Simulation summary

Q: What does r2SCAN+rVV10 give for NpInNa2Se4 (P2/m, no. 10)?
A: The magnetisation is 0.23 T and the spin polarisation at Fermi level is 58 %.

Task: estimate the DFT (r2SCAN) result for Ga6Cu4Sr (P-6m2, no. 187).
Answer: colour CIELAB (L*) 87, colour CIELAB (a*) 1, colour CIELAB (b*) 0.00 and colour CIELAB (C*) 1

Task: estimate the r2SCAN shifted to the HSE06 gap with spin–orbit coupling result for tetragonal rubidium hexaiodotellurate (P4/mnc, no. 128).
Answer: refractive index at 589 nm (across c) 3.72 and refractive index at 589 nm (along c) 3.41

Task: estimate the DFT (r2SCAN) result for SnCr3S8 (R-3m, no. 166) (remark: metallic, and in good metals electrons carry most of the heat).
Answer: bulk over shear modulus 1.93, longitudinal sound speed 4.47 km/s, transverse sound speed 2.48 km/s, mean sound speed 2.76 km/s, Debye temperature 303 K and minimum lattice thermal conductivity 0.71 W/(m K)